First-principles data

Sc3Zr2Sb3 (No. 193) was studied in r2SCAN, where its Sc 3d PDOS at EF (states/eV/Sc atom) equals 0.58, its Zr 4d PDOS at EF (states/eV/Zr atom) equals 0.89, its Sb 5s PDOS at EF (states/eV/Sb atom) equals 0.008 and its Sb 5p PDOS at EF (states/eV/Sb atom) equals 0.080.

Within r2SCAN, Pt6In2B (No. 225) is found to have a Pt 5d PDOS at EF (states/eV/Pt atom) of 0.48, an In 5s PDOS at EF (states/eV/In atom) of 0.022, an In 5p PDOS at EF (states/eV/In atom) of 0.40 and a B 2p PDOS at EF (states/eV/B atom) of 0.25.

Ta6Mo5Pd (No. 71) was studied in r2SCAN, where its Ta 5d PDOS at EF (states/eV/Ta atom) equals 0.29, its Mo 4d PDOS at EF (states/eV/Mo atom) equals 0.50 and its Pd 4d PDOS at EF (states/eV/Pd atom) equals 0.20.

Within r2SCAN, Sc5Pd6Al (No. 71) is found to have a Sc 3d PDOS at EF (states/eV/Sc atom) of 0.63, a Pd 4d PDOS at EF (states/eV/Pd atom) of 0.20 and an Al 3p PDOS at EF (states/eV/Al atom) of 0.51.

Within r2SCAN, Hf4MoIn3 (P4/mmm) is found to have a Hf 5d PDOS at EF (states/eV/Hf atom) of 0.90, a Mo 4d PDOS at EF (states/eV/Mo atom) of 0.60, an In 5s PDOS at EF (states/eV/In atom) of 0.042 and an In 5p PDOS at EF (states/eV/In atom) of 0.25.

Within r2SCAN, MgTaPd2 (P4/mmm) is found to have a Ta 5d PDOS at EF (states/eV/Ta atom) of 1.00 and a Pd 4d PDOS at EF (states/eV/Pd atom) of 0.25.

Within r2SCAN, MoNi6Pd (P4/mmm) is found to have a Mo 4d PDOS at EF (states/eV/Mo atom) of 0.59, a Ni 3d PDOS at EF (states/eV/Ni atom) of 0.51 and a Pd 4d PDOS at EF (states/eV/Pd atom) of 0.47.

HoCu4Ag (No. 216) was studied in r2SCAN, where its Ho 5d PDOS at EF (states/eV/Ho atom) equals 1.09, its Cu 3d PDOS at EF (states/eV/Cu atom) equals 0.18 and its Ag 4d PDOS at EF (states/eV/Ag atom) equals 0.026.

Within r2SCAN, Zr6O (No. 62) is found to have a Zr 4d PDOS at EF (states/eV/Zr atom) of 0.82 and an O 2p PDOS at EF (states/eV/O atom) of 0.031.

CrNi3Pt (No. 12) was studied in r2SCAN, where its Cr 3d PDOS at EF (states/eV/Cr atom) equals 0.81, its Ni 3d PDOS at EF (states/eV/Ni atom) equals 1.07 and its Pt 5d PDOS at EF (states/eV/Pt atom) equals 0.41.

Tm2Cr2C3 (No. 12) was studied in r2SCAN, where its Tm 5d PDOS at EF (states/eV/Tm atom) equals 0.25, its Cr 3d PDOS at EF (states/eV/Cr atom) equals 0.84 and its C 2p PDOS at EF (states/eV/C atom) equals 0.081.

CaAu4Al (No. 63) was studied in r2SCAN, where its Ca 3d PDOS at EF (states/eV/Ca atom) equals 0.24, its Au 5d PDOS at EF (states/eV/Au atom) equals 0.066 and its Al 3p PDOS at EF (states/eV/Al atom) equals 0.39.

Within r2SCAN, Nb2WZn (No. 123) is found to have a Nb 4d PDOS at EF (states/eV/Nb atom) of 0.37, a W 5d PDOS at EF (states/eV/W atom) of 0.22 and a Zn 3d PDOS at EF (states/eV/Zn atom) of 0.009.

BaSrNiZn (No. 160) was studied in r²SCAN+rVV10, where its Ba 5d PDOS at EF (states/eV/Ba atom) equals 0.61, its Sr 4d PDOS at EF (states/eV/Sr atom) equals 0.53, its Ni 3d PDOS at EF (states/eV/Ni atom) equals 0.31 and its Zn 3d PDOS at EF (states/eV/Zn atom) equals 0.007.

ZrRh3Si2 (No. 12) was studied in r2SCAN, where its Zr 4d PDOS at EF (states/eV/Zr atom) equals 0.74, its Rh 4d PDOS at EF (states/eV/Rh atom) equals 0.44 and its Si 3p PDOS at EF (states/eV/Si atom) equals 0.26.

Within r2SCAN, SrCo2GeAs (I4mm) is found to have a Sr 4d PDOS at EF (states/eV/Sr atom) of 0.23, a Co 3d PDOS at EF (states/eV/Co atom) of 0.65, a Ge 4s PDOS at EF (states/eV/Ge atom) of 0.032, a Ge 4p PDOS at EF (states/eV/Ge atom) of 0.22, an As 4s PDOS at EF (states/eV/As atom) of 0.022 and an As 4p PDOS at EF (states/eV/As atom) of 0.24.

Within r2SCAN, ScHfCoRh (No. 216) is found to have a Sc 3d PDOS at EF (states/eV/Sc atom) of 0.27, a Hf 5d PDOS at EF (states/eV/Hf atom) of 0.45, a Co 3d PDOS at EF (states/eV/Co atom) of 0.14 and a Rh 4d PDOS at EF (states/eV/Rh atom) of 0.16.

Within r2SCAN, Sc8Ru2In (No. 44) is found to have a Sc 3d PDOS at EF (states/eV/Sc atom) of 0.70, a Ru 4d PDOS at EF (states/eV/Ru atom) of 0.24, an In 5s PDOS at EF (states/eV/In atom) of 0.015 and an In 5p PDOS at EF (states/eV/In atom) of 0.18.

Within r2SCAN, TaPd6Cu5 (No. 65) is found to have a Ta 5d PDOS at EF (states/eV/Ta atom) of 0.58, a Pd 4d PDOS at EF (states/eV/Pd atom) of 0.16 and a Cu 3d PDOS at EF (states/eV/Cu atom) of 0.11.

Within r2SCAN, Mg4In2Ga (No. 63) is found to have an In 5s PDOS at EF (states/eV/In atom) of 0.10, an In 5p PDOS at EF (states/eV/In atom) of 0.45, a Ga 4s PDOS at EF (states/eV/Ga atom) of 0.041 and a Ga 4p PDOS at EF (states/eV/Ga atom) of 0.87.

Within r2SCAN, Ti6FeAs2 (P-62m) is found to have a Ti 3d PDOS at EF (states/eV/Ti atom) of 0.65, a Fe 3d PDOS at EF (states/eV/Fe atom) of 0.94, an As 4s PDOS at EF (states/eV/As atom) of 0.003 and an As 4p PDOS at EF (states/eV/As atom) of 0.040.

Within r2SCAN, CaPd5Bi2 (No. 139) is found to have a Ca 3d PDOS at EF (states/eV/Ca atom) of 0.22, a Pd 4d PDOS at EF (states/eV/Pd atom) of 0.30, a Bi 6s PDOS at EF (states/eV/Bi atom) of 0.043 and a Bi 6p PDOS at EF (states/eV/Bi atom) of 0.50.

Fe5NiPt6 (No. 65) was studied in r2SCAN, where its Fe 3d PDOS at EF (states/eV/Fe atom) equals 0.48, its Ni 3d PDOS at EF (states/eV/Ni atom) equals 0.83 and its Pt 5d PDOS at EF (states/eV/Pt atom) equals 0.20.

Within r2SCAN, SrSn5 (No. 71) is found to have a Sr 4d PDOS at EF (states/eV/Sr atom) of 0.28, a Sn 5s PDOS at EF (states/eV/Sn atom) of 0.068 and a Sn 5p PDOS at EF (states/eV/Sn atom) of 0.34.